Calculations on VW3 [P4/mmm, tetragonal] with r2SCAN meta-GGA yield an atomic volume of 15.2 Å³ per atom.